Simulation summary

With PET-OMAD-S (machine-learned potential), we obtain for In4NAs3 (Amm2) a softest optical mode frequency at q = 0 (negative if unstable) of 20.35 cm-1.
With PBEsol, we obtain for NaMoCl6 (R-3) (uniaxial ε_[0001] = +3%, ε⊥ = 0) a softest optical mode frequency at q = 0 (negative if unstable) of 50.86 cm-1.
With EAM (force field), we obtain for Ag5Cu3 (P4/mmm) a softest optical mode frequency at q = 0 (negative if unstable) of 50.28 cm-1.
With MACE-MPA-0+D3(BJ) (machine-learned potential), we obtain for bismuthinite (Bi2S3) (Pnma) a softest optical mode frequency at q = 0 (negative if unstable) of 15.85 cm-1.
Calculations on SrAg4Sb2 (R-3m) with r2SCAN yield a softest optical mode frequency at q = 0 (negative if unstable) of 41.57 cm-1.
With PBEsol, we obtain for PNO (P-4) a softest optical mode frequency at q = 0 (negative if unstable) of 79.66 cm-1, a mean phonon thermal conductivity κph at a temperature of 300 K of 32.14 W m⁻¹ K⁻¹, a lattice thermal conductivity perpendicular to the c axis at 300 K of 35.75 W m⁻¹ K⁻¹, a lattice thermal conductivity in the c direction at 300 K of 24.93 W m⁻¹ K⁻¹ and an isotopically pure lattice thermal conductivity κ_pure at 300 K, averaged over x, y and z of 32.17 W m⁻¹ K⁻¹.
Calculations on Cd2Sn2AsP3 (C2) with r2SCAN yield a softest optical mode frequency at q = 0 (negative if unstable) of 54.74 cm-1.
Calculations on PtAuSb2 (P-3m1) with LDA yield a softest optical mode frequency at q = 0 (negative if unstable) of 56.37 cm-1.
With PET-OMat-S (machine-learned potential), we obtain for CdWN2 (P63mc) (on the lattice of ZnWN2) a softest optical mode frequency at q = 0 (negative if unstable) of -55.56 cm-1.
With PBEsol, we obtain for NbAu2 (Cmcm) a softest optical mode frequency at q = 0 (negative if unstable) of 69.81 cm-1.
With PBEsol, we obtain for BaRhIrAl2 (I-4m2) a softest optical mode frequency at q = 0 (negative if unstable) of 97.08 cm-1, a basal-plane ρe-ph at 300 K of 22.63 uOhm cm, a 300 K lattice-scattering resistivity along c of 24.03 uOhm cm, an EPC constant λ of 0.143 and a conduction-electron mean free path at 300 K of 19.23 nm.
With PBEsol, we obtain for GaAl2N3 (I4/mmm) a softest optical mode frequency at q = 0 (negative if unstable) of 202.0 cm-1, a mean phonon thermal conductivity κph at a temperature of 300 K of 26.66 W m⁻¹ K⁻¹, a lattice thermal conductivity perpendicular to the c axis at 300 K of 29.95 W m⁻¹ K⁻¹ and an isotopically pure lattice thermal conductivity κ_pure at 300 K, averaged over x, y and z of 26.83 W m⁻¹ K⁻¹.